HSE06 run on MnCoY2O6 in P21/c finished: calculated band-gap energy = 2.88 eV
HSE06 run on BaM (BaFe12O19) in P63mc finished: calculated band-gap energy = 2.55 eV
HSE06 run on Al2In2ScSb5 in R3m finished: calculated band-gap energy = 0.85 eV
HSE06 run on SnSr6O8 in Fm-3m finished: calculated band-gap energy = 3.97 eV